DFT results

Crystal  Symmetry  Case  Theory  Remark  Result  measured
CoSi3P3  P21  (001) surface, ending in P over SiP  DFT-r2SCAN  -  surface energy σ 1.40 J m-2  -
Sr on AlN(0001)  -  -  r2SCAN with HSE06 band edges  this method failed its lab check  n-type SBH 1.84 eV; p-type SBH 3.77 eV  -
fluorite-type CoSi2  Fm-3m  -  DFT-r2SCAN  -  formation energy per atom -0.40 eV per atom  formation enthalpy = -24.6 kcal/mol (298 K)
CoI3  C2/m  +1.6% uniaxial strain along [010]  DFT-HSE06  -  calculated lowest direct bandgap 1.712 eV  -